Computed values

According to rigid-ion Morse (force field), cubic Zn<sub>6</sub>TiO<sub>8</sub> [Fm-3m] has a unit cell volume of 593.2 Å³, a number of atoms in the cell of 60 and a volume per atom of 9.886 Å³.
At the r²SCAN level, TiSnSe2 [P63/mmc] shows a unit cell volume of 191.4 Å³, a number of formula units Z of 2 and a volume per atom of 23.92 Å³.
According to r²SCAN, HfFe4Zn2Ge [P4/mmm] has a unit cell volume of 108.4 Å³ and a number of atoms in the cell of 8.
At the GGA-PBEsol level, cubic ScPtCuAl [F-43m] shows a unit cell volume of 242.2 Å³ and a number of atoms in the cell of 16.